formula, symmetry, functional, result
Cs2LiMnO4, Cmc21, DFT-HSE06, computed band gap E_g 3.7 eV
Li2Nd2Si3, "Cmcm, #63", DFT-r2SCAN, phonon energy at 50% accumulation of the 77 K electrical resistivity 14 meV